r2SCAN+rVV10 gives Ba$_2$Pd in R3m, No. 160 a volume of the unit cell (hexagonal axes, Z = 12) of 1616 Å³.